Compound  Space group  Functional  Result
Au3NaGe  Pa-3  r2SCAN  number of electrons in occupied 5d states per Au atom 9.7; occupied Au 5d band centre relative to EF -4.51 eV; number of electrons in occupied 4s states per Ge atom 1.6; occupied Ge 4s band centre relative to EF -8.95 eV; number of electrons in occupied 4p states per Ge atom 3.2; occupied Ge 4p band centre relative to EF -3.73 eV
AlZn2CuY4  R-3m  r2SCAN  number of electrons in occupied 4d states per Y atom 2.3; occupied Y 4d band centre relative to EF -1.85 eV; number of electrons in occupied 3d states per Cu atom 9.7; occupied Cu 3d band centre relative to EF -3.10 eV; number of electrons in occupied 3d states per Zn atom 9.9; occupied Zn 3d band centre relative to EF -7.26 eV
Al2CuPtNi2Ti2  P-4m2  r2SCAN  number of electrons in occupied 3d states per Cu atom 9.7; occupied Cu 3d band centre relative to EF -3.87 eV; number of electrons in occupied 3p states per Al atom 2.7; occupied Al 3p band centre relative to EF -3.76 eV
C9H10EuN3O9  P-1  r2SCAN+rVV10  number of electrons in occupied 2p states per O atom 4.8; DOS-weighted average of E − E_VBM over occupied O 2p states -3.50 eV; number of electrons in occupied 2p states per N atom 3.3; DOS-weighted average of E − E_VBM over occupied N 2p states -4.75 eV; number of electrons in occupied 1s states per H atom 0.5; DOS-weighted average of E − E_VBM over occupied H 1s states -6.34 eV
β-glycine (C2H5O2N)  P2_1  r2SCAN+rVV10  number of electrons in occupied 2p states per C atom 2.3; DOS-weighted average of E − E_VBM over occupied C 2p states -5.14 eV; number of electrons in occupied 1s states per H atom 0.5; DOS-weighted average of E − E_VBM over occupied H 1s states -5.86 eV; number of electrons in occupied 2p states per O atom 4.7; DOS-weighted average of E − E_VBM over occupied O 2p states -2.38 eV
luzonite-type InGa3P4  P-43m  r2SCAN  number of electrons in occupied 3p states per P atom 3.8; DOS-weighted average of E − E_VBM over occupied P 3p states -2.93 eV
Ca5VN5  Pbcm  r2SCAN  number of electrons in occupied 3d states per V atom 3.2; DOS-weighted average of E − E_VBM over occupied V 3d states -2.52 eV; number of electrons in occupied 2p states per N atom 4.6; DOS-weighted average of E − E_VBM over occupied N 2p states -1.49 eV
SnCs3S3  C2/c  r2SCAN+rVV10  number of electrons in occupied 5p states per Cs atom 6.0; DOS-weighted average of E − E_VBM over occupied Cs 5p states -8.19 eV; number of electrons in occupied 5s states per Sn atom 1.2; DOS-weighted average of E − E_VBM over occupied Sn 5s states -7.55 eV; number of electrons in occupied 5p states per Sn atom 2.2; number of electrons in occupied 3p states per S atom 5.0
Ga2RuY  P2_1/m  r2SCAN  number of electrons in occupied 4d states per Y atom 2.0; occupied Y 4d band centre relative to EF -2.49 eV; number of electrons in occupied 4d states per Ru atom 7.5; occupied Ru 4d band centre relative to EF -2.07 eV; number of electrons in occupied 4s states per Ga atom 1.0; occupied Ga 4s band centre relative to EF -6.80 eV
Sr3Pd4Sn4  C2/m  r2SCAN  number of electrons in occupied 4d states per Pd atom 9.5; occupied Pd 4d band centre relative to EF -3.01 eV; number of electrons in occupied 5s states per Sn atom 1.5; occupied Sn 5s band centre relative to EF -7.44 eV; number of electrons in occupied 5p states per Sn atom 3.1; occupied Sn 5p band centre relative to EF -2.33 eV
PbCaK2Br6  P2_1/c  r2SCAN+rVV10  number of electrons in occupied 3p states per K atom 6.0; DOS-weighted average of E − E_VBM over occupied K 3p states -12.02 eV; number of electrons in occupied 6s states per Pb atom 2.0; DOS-weighted average of E − E_VBM over occupied Pb 6s states -6.11 eV; number of electrons in occupied 6p states per Pb atom 1.4; number of electrons in occupied 4p states per Br atom 5.6
CuPtNiFe  I-4m2  r2SCAN  number of electrons in occupied 3d states per Fe atom 6.5; occupied Fe 3d band centre relative to EF -3.60 eV; number of electrons in occupied 3d states per Ni atom 8.9; occupied Ni 3d band centre relative to EF -1.87 eV; number of electrons in occupied 5d states per Pt atom 9.1; occupied Pt 5d band centre relative to EF -3.89 eV
ZnRu2U  P4/mmm  r2SCAN  number of electrons in occupied 6d states per U atom 3.3; occupied U 6d band centre relative to EF -3.60 eV; number of electrons in occupied 5f states per U atom 2.9; occupied U 5f band centre relative to EF -1.82 eV; number of electrons in occupied 4d states per Ru atom 7.3; occupied Ru 4d band centre relative to EF -2.75 eV
C18H30N4S2  P-1  r2SCAN+rVV10  number of electrons in occupied 3p states per S atom 3.9; DOS-weighted average of E − E_VBM over occupied S 3p states -3.44 eV
Rb3CePa2Te6  C2/m  r2SCAN+rVV10  number of electrons in occupied 4p states per Rb atom 6.0; occupied Rb 4p band centre relative to EF -12.68 eV; number of electrons in occupied 5d states per Ce atom 1.8; number of electrons in occupied 4f states per Ce atom 1.3; occupied Ce 4f band centre relative to EF -0.67 eV; number of electrons in occupied 6d states per Pa atom 2.4
Fe4Rh2Pd3  P-3m1  r2SCAN  number of electrons in occupied 3d states per Fe atom 6.4; occupied Fe 3d band centre relative to EF -3.75 eV; number of electrons in occupied 4d states per Rh atom 8.4; occupied Rh 4d band centre relative to EF -2.80 eV; number of electrons in occupied 4d states per Pd atom 9.3; occupied Pd 4d band centre relative to EF -3.51 eV
Mg2Pt2Ga3  C2/m  r2SCAN  number of electrons in occupied 5d states per Pt atom 9.1; occupied Pt 5d band centre relative to EF -4.05 eV; number of electrons in occupied 4s states per Ga atom 1.2; occupied Ga 4s band centre relative to EF -6.91 eV; number of electrons in occupied 4p states per Ga atom 2.5; occupied Ga 4p band centre relative to EF -3.89 eV
NaK2P  P6_3/mmc  r2SCAN+rVV10  number of electrons in occupied 3p states per K atom 6.0; DOS-weighted average of E − E_VBM over occupied K 3p states -14.64 eV; number of electrons in occupied 3p states per P atom 4.8; DOS-weighted average of E − E_VBM over occupied P 3p states -0.49 eV
YBaS2F  P4/mmm  r2SCAN+rVV10  number of electrons in occupied 5p states per Ba atom 6.0; DOS-weighted average of E − E_VBM over occupied Ba 5p states -12.59 eV; number of electrons in occupied 4d states per Y atom 1.6; DOS-weighted average of E − E_VBM over occupied Y 4d states -3.65 eV; number of electrons in occupied 3p states per S atom 5.1; DOS-weighted average of E − E_VBM over occupied S 3p states -1.53 eV
Zn11ScGe  C2/m  r2SCAN  number of electrons in occupied 3d states per Sc atom 2.3; occupied Sc 3d band centre relative to EF -1.78 eV; number of electrons in occupied 3d states per Zn atom 10; occupied Zn 3d band centre relative to EF -8.05 eV; number of electrons in occupied 4s states per Ge atom 1.8; occupied Ge 4s band centre relative to EF -9.35 eV
Fe2Ti3VP6O24  P1  r2SCAN+U  number of electrons in occupied 3p states per P atom 1.0; DOS-weighted average of E − E_VBM over occupied P 3p states -7.75 eV; number of electrons in occupied 2p states per O atom 5.0; DOS-weighted average of E − E_VBM over occupied O 2p states -5.51 eV
Ag3N3O6SC  P-1  r2SCAN  number of electrons in occupied 3p states per S atom 4.3; DOS-weighted average of E − E_VBM over occupied S 3p states -3.90 eV; number of electrons in occupied 2p states per O atom 4.5; DOS-weighted average of E − E_VBM over occupied O 2p states -4.38 eV
In6Sc5  Immm  r2SCAN  number of electrons in occupied 3d states per Sc atom 1.9; occupied Sc 3d band centre relative to EF -1.59 eV; number of electrons in occupied 5s states per In atom 1.2; occupied In 5s band centre relative to EF -5.87 eV; number of electrons in occupied 5p states per In atom 2.3; occupied In 5p band centre relative to EF -2.52 eV
Ga6PtRhBa2  R-3m  r2SCAN  number of electrons in occupied 5p states per Ba atom 5.9; occupied Ba 5p band centre relative to EF -13.91 eV; number of electrons in occupied 4d states per Rh atom 8.4; occupied Rh 4d band centre relative to EF -2.94 eV; number of electrons in occupied 5d states per Pt atom 9.0; occupied Pt 5d band centre relative to EF -3.69 eV